Simulation summary

We ran linear response in r2SCAN on Tm3Cu4Ge4 (Immm) and found that its electron-phonon coupling constant λ is 0.17. When FeB-type TiSi (Pnma) is calculated with linear response in PBEsol, the electron-phonon coupling constant λ is 0.11.